First-principles data

crystal & symmetry & system & method & remark & result \\
\hline
Zn4HgSTe4 & Cm & Zn_i^0, 30-atom cell, from the pure elements & PBEsol & - & formation energy 1.43 eV \\
C14H10N6S4Zn & P21212 & N vacancy, site 4c at 0.11 0.05 0.4 & r2SCAN+rVV10 with HSE06 band edges & further charges may be stable & transition level above valence band (+1/0) 1.10 eV; transition level below conduction band (+1/0) 1.53 eV \\
ZnBaGeO4 & P63 & - & r2SCAN & - & electrons per atom (filled shells, Ba 5p) 5.9; band centre from the valence band top (filled shells, Ba 5p) -10.31 eV; electrons per atom (filled shells, Zn 3d) 9.9; band centre from the valence band top (filled shells, Zn 3d) -3.92 eV; electrons per atom (filled shells, Ge 4s) 0.5; band centre from the valence band top (filled shells, Ge 4s) -6.59 eV \\
Ca5Cu2Ga intermetallic & I4/mcm & - & r2SCAN & - & elastic constant (C11) 53.1 GPa; elastic constant (C12) 27.7 GPa; elastic constant (C13) 24.3 GPa; elastic constant (C33) 47.9 GPa; elastic constant (C44) 17.4 GPa; elastic constant (C66) 23.8 GPa \\
Sc3NiAl3Si2 & P-62m & - & r2SCAN & - & elastic constant (C11) 208 GPa; elastic constant (C12) 60.5 GPa; elastic constant (C13) 69.1 GPa; elastic constant (C33) 208 GPa; elastic constant (C44) 111 GPa \\
Na2LiCrCl6 (sodium lithium chromium chloride) & R3 & - & r2SCAN+U & - & other spins edge below the valence band top 0.23 eV; other spins edge above the conduction band bottom 1.39 eV \\
Sc4AsTe3 & P63/mmc & - & r2SCAN+rVV10 & - & volume 23.9 Å³/atom \\
CsGdMnSe3 & Cmcm & - & r2SCAN+rVV10 & - & energy above hull 0.0 meV/atom; cohesive energy 4.45 eV/atom; density 5.26 g/cm³ \\